compound; space group; functional; result
Co2In2O7; I41/amd; r2SCAN+U; "elastic stiffness C11 366 GPa; elastic stiffness C12 157 GPa; elastic stiffness C13 140 GPa; elastic stiffness C33 389 GPa; elastic stiffness C44 86.6 GPa; elastic stiffness C66 106 GPa"
monoclinic TlZnAsO4; P21; r²SCAN; elastic stiffness C46 1.1 GPa
orthorhombic intermetallic Ta6Mo5Ir; Immm; r²SCAN; "elastic stiffness C11 390 GPa; elastic stiffness C12 157 GPa; elastic stiffness C13 206 GPa; elastic stiffness C22 443 GPa; elastic stiffness C23 153 GPa; elastic stiffness C33 397 GPa"
MnCu3; Pm-3m; r²SCAN; "elastic stiffness C11 172 GPa; elastic stiffness C12 119 GPa; elastic stiffness C44 84.8 GPa"